Calculated properties

| Compound | Symmetry | System | Theory | Surface energy relative to the bulk and H2 molecules [J/m²] |
|---|---|---|---|---|
| Sn3GeSi2 | Cm | (010) surface, 8.5 Å film, hydrogen-capped | DFT (PBEsol) | 0.281 |